| Formula | Space group | Functional | Result |
|---|---|---|---|
| SrTi(BO3)2 | #148 | DFT-r2SCAN | ρ_calc 3.73 g/cm^3; energy relative to competing phases 2 meV atom⁻¹; cohesion energy 6.61 eV per atom |
| Ru3B4 | P63/mmc | DFT-r2SCAN | ρ_calc 8.59 g/cm^3; energy relative to competing phases 135 meV atom⁻¹; cohesion energy 6.46 eV per atom; total DOS at the Fermi energy 0.31 per eV per atom |
| Mo3C2 | #12 | DFT-r2SCAN | ρ_calc 8.95 g/cm^3; energy relative to competing phases 106 meV atom⁻¹; cohesion energy 6.46 eV per atom; total DOS at the Fermi energy 0.55 per eV per atom |
| BaSr3Pd2O4F4 | #99 | DFT-r2SCAN | ρ_calc 5.76 g/cm^3 |